Compound & Space group & System & Functional & Remark & Result \\
\hline
rhombohedral Ga4AlSb5 & R3m & T = 300 K & r2SCAN+rVV10 & - & ω at 50% κph accumulation (100 nm grains) 60 cm^-1; ω at 90% κph accumulation (100 nm grains) 116 cm^-1 \\
monoclinic La2NbO4 & Cm & - & r2SCAN meta-GGA & the magnetic order is undecided & largest local moment 0.10 Bohr magnetons; magnetization 0.02 T; absolute spin polarisation at the Fermi level 23 % \\